Simulation summary

Compound & Space group & Case & Functional & Remark & Relative DMFT spectral weight of the magnetic ions at the poorer gap edge (taken as 0 for no gap or a gap set by a wide band) [%] & Electronic heat capacity coefficient by DMFT [mJ/(mol K²)] \\
\hline
Y$_{2}$FeAl$_{4}$Ge$_{2}$ & #139 & - & r²SCAN+DMFT at 600 K with a fixed double counting & - & 0.00 & 10.71 \\
NdNiC & #131 & - & PBEsol+DMFT at 600 K with a fixed double counting & 4f levels left out & 0.00 & 2.7 \\
Y5Fe4CoB5 & P4/n & double counting: fixed, bands: pbesol, kelvin: 600 & PBEsol+DMFT at 600 K with a fixed double counting & - & 0.00 & 63 \\
ZrFeSi & #62 & - & PBEsol+DMFT at 600 K with a fixed double counting & - & 0.00 & 36.0 \\
ThNi$_{5}$P$_{2}$ & #71 & - & PBEsol+DMFT at 600 K with a fixed double counting & - & 0.00 & 19.36 \\
TiNbSe2 & P63/mmc & double counting: fixed, bands: pbesol, kelvin: 600 & PBEsol+DMFT at 600 K with a fixed double counting & - & 0.00 & 7.2 \\
Sc3Fe7B2 & R-3m & - & PBEsol+DMFT at 600 K with a fixed double counting & - & 0.00 & 130 \\
CoNiSi & #62 & - & PBEsol+DMFT at 600 K with a fixed double counting & - & 0.00 & 9.48 \\
NbMn6Al6Si8 & I4mm & - & PBEsol+DMFT at 600 K with a fixed double counting & - & 0.00 & 32 \\
ErCoGe & P-62m & - & PBEsol+DMFT at 600 K with a fixed double counting & 4f levels left out & 0.00 & 9 \\
CoRu$_{7}$ & #187 & - & r²SCAN+DMFT at 600 K with a fixed double counting & - & 0.00 & 23.2 \\
Cu3Au-type Ni$_{3}$Pt & - & - & r²SCAN+DMFT at 600 K with a fixed double counting & - & 0.00 & 29.6 \\
Sc3Co2 & R-3 & double counting: fixed, bands: pbesol, kelvin: 600 & PBEsol+DMFT at 600 K with a fixed double counting & - & 0.00 & 9.20 \\
Ti3C2 MXene & P63/mmc & - & r²SCAN+DMFT at 600 K with a fixed double counting & - & 0.00 & 3.45 \\
Hf$_{3}$Ni$_{2}$Si$_{3}$ & #63 & - & PBEsol+DMFT at 600 K with a fixed double counting & - & 0.00 & 8.16 \\
L12 Ni$_{3}$Si & - & - & PBEsol+DMFT at 600 K with a fixed double counting & - & 0.00 & 7.2 \\